Simulation summary

r2SCAN run on BaCuScSeS2 (Cmcm) finished: entropy of lattice vibrations at 50 K = 24.6 J/(mol K), entropy of lattice vibrations at 100 K = 73.2 J/(mol K), entropy of lattice vibrations at 200 K = 153.0 J/(mol K), entropy of lattice vibrations at 298 K = 207.6 J/(mol K), entropy of lattice vibrations at 600 K = 308.4 J/(mol K), entropy of lattice vibrations at 1000 K = 384.0 J/(mol K)
r2SCAN run on potassium monosilicide (KSi) (I41/acd) finished: entropy of lattice vibrations at 50 K = 10.4 J/(mol K), entropy of lattice vibrations at 100 K = 28.8 J/(mol K), entropy of lattice vibrations at 200 K = 55.4 J/(mol K), entropy of lattice vibrations at 298 K = 73.4 J/(mol K), entropy of lattice vibrations at 600 K = 106.8 J/(mol K), entropy of lattice vibrations at 1000 K = 132.0 J/(mol K)
r2SCAN run on Mg2SnSiP4 (I-4) finished: entropy of lattice vibrations at 50 K = 16.0 J/(mol K), entropy of lattice vibrations at 100 K = 54.4 J/(mol K), entropy of lattice vibrations at 200 K = 134.4 J/(mol K), entropy of lattice vibrations at 298 K = 197.6 J/(mol K), entropy of lattice vibrations at 600 K = 326.4 J/(mol K), entropy of lattice vibrations at 1000 K = 425.6 J/(mol K)
r2SCAN run on YSb3O9 (P21/m) finished: entropy of lattice vibrations at 50 K = 9 J/(mol K), entropy of lattice vibrations at 100 K = 46 J/(mol K), entropy of lattice vibrations at 200 K = 139 J/(mol K), entropy of lattice vibrations at 298 K = 224 J/(mol K), entropy of lattice vibrations at 600 K = 412 J/(mol K), entropy of lattice vibrations at 1000 K = 569 J/(mol K)
r2SCAN run on La2CuAlS5 (Cmc21) finished: entropy of lattice vibrations at 50 K = 27.0 J/(mol K), entropy of lattice vibrations at 100 K = 87.3 J/(mol K), entropy of lattice vibrations at 200 K = 195.3 J/(mol K), entropy of lattice vibrations at 298 K = 273.6 J/(mol K), entropy of lattice vibrations at 600 K = 423.0 J/(mol K), entropy of lattice vibrations at 1000 K = 535.5 J/(mol K)
r²SCAN+U run on SrV2F6 (P-31m) finished: entropy of lattice vibrations at 50 K = 20.7 J/(mol K), entropy of lattice vibrations at 100 K = 67.5 J/(mol K), entropy of lattice vibrations at 200 K = 160.2 J/(mol K), entropy of lattice vibrations at 298 K = 232.2 J/(mol K), entropy of lattice vibrations at 600 K = 376.2 J/(mol K), entropy of lattice vibrations at 1000 K = 488.7 J/(mol K)
r2SCAN run on BaSrTa2O7 (Immm) finished: entropy of lattice vibrations at 50 K = 22 J/(mol K), entropy of lattice vibrations at 100 K = 74 J/(mol K), entropy of lattice vibrations at 200 K = 175 J/(mol K), entropy of lattice vibrations at 298 K = 255 J/(mol K), entropy of lattice vibrations at 600 K = 424 J/(mol K), entropy of lattice vibrations at 1000 K = 558 J/(mol K)
r2SCAN run on magnesium tetraphosphide (MgP4) (P21/c) finished: entropy of lattice vibrations at 50 K = 6.0 J/(mol K), entropy of lattice vibrations at 100 K = 26.5 J/(mol K), entropy of lattice vibrations at 200 K = 73.0 J/(mol K), entropy of lattice vibrations at 298 K = 111.5 J/(mol K), entropy of lattice vibrations at 600 K = 190.5 J/(mol K), entropy of lattice vibrations at 1000 K = 252.5 J/(mol K)
r2SCAN run on K5ThF9 (Cmc21) finished: entropy of lattice vibrations at 50 K = 57 J/(mol K), entropy of lattice vibrations at 100 K = 168 J/(mol K), entropy of lattice vibrations at 200 K = 354 J/(mol K), entropy of lattice vibrations at 298 K = 486 J/(mol K), entropy of lattice vibrations at 600 K = 736 J/(mol K), entropy of lattice vibrations at 1000 K = 924 J/(mol K)
r²SCAN+rVV10 run on HgInAsSe (R3m) finished: entropy of lattice vibrations at 50 K = 41.2 J/(mol K), entropy of lattice vibrations at 100 K = 83.2 J/(mol K), entropy of lattice vibrations at 200 K = 141.2 J/(mol K), entropy of lattice vibrations at 298 K = 178.8 J/(mol K), entropy of lattice vibrations at 600 K = 247.2 J/(mol K), entropy of lattice vibrations at 1000 K = 298.0 J/(mol K)
r²SCAN+rVV10 run on Ba2OS (Pmn21) finished: entropy of lattice vibrations at 50 K = 21.6 J/(mol K), entropy of lattice vibrations at 100 K = 57.2 J/(mol K), entropy of lattice vibrations at 200 K = 112.4 J/(mol K), entropy of lattice vibrations at 298 K = 148.8 J/(mol K), entropy of lattice vibrations at 600 K = 216.4 J/(mol K), entropy of lattice vibrations at 1000 K = 267.2 J/(mol K)
r2SCAN run on CsZnBP2O8 (P-1) finished: entropy of lattice vibrations at 50 K = 34 J/(mol K), entropy of lattice vibrations at 100 K = 83 J/(mol K), entropy of lattice vibrations at 200 K = 168 J/(mol K), entropy of lattice vibrations at 298 K = 239 J/(mol K), entropy of lattice vibrations at 600 K = 407 J/(mol K), entropy of lattice vibrations at 1000 K = 556 J/(mol K)
r²SCAN+rVV10 run on ZnC6H2O4N2·2H2O (P-1) finished: entropy of lattice vibrations at 50 K = 21 J/(mol K), entropy of lattice vibrations at 100 K = 69 J/(mol K), entropy of lattice vibrations at 200 K = 164 J/(mol K), entropy of lattice vibrations at 298 K = 248 J/(mol K), entropy of lattice vibrations at 600 K = 458 J/(mol K), entropy of lattice vibrations at 1000 K = 659 J/(mol K)
r2SCAN run on TlTaS3 (Pnma) finished: entropy of lattice vibrations at 50 K = 40.5 J/(mol K), entropy of lattice vibrations at 100 K = 82.5 J/(mol K), entropy of lattice vibrations at 200 K = 146.5 J/(mol K), entropy of lattice vibrations at 298 K = 190.5 J/(mol K), entropy of lattice vibrations at 600 K = 274.0 J/(mol K), entropy of lattice vibrations at 1000 K = 336.5 J/(mol K)
r²SCAN+rVV10 run on Rb2Ba6Sb5HO (I4/mcm) finished: entropy of lattice vibrations at 50 K = 146 J/(mol K), entropy of lattice vibrations at 100 K = 324 J/(mol K), entropy of lattice vibrations at 200 K = 546 J/(mol K), entropy of lattice vibrations at 298 K = 686 J/(mol K), entropy of lattice vibrations at 600 K = 939 J/(mol K), entropy of lattice vibrations at 1000 K = 1128 J/(mol K)
r2SCAN run on SrMgNiH4 (P213) finished: entropy of lattice vibrations at 50 K = 10.5 J/(mol K), entropy of lattice vibrations at 100 K = 35.0 J/(mol K), entropy of lattice vibrations at 200 K = 79.1 J/(mol K), entropy of lattice vibrations at 298 K = 114.8 J/(mol K), entropy of lattice vibrations at 600 K = 199.5 J/(mol K), entropy of lattice vibrations at 1000 K = 275.8 J/(mol K)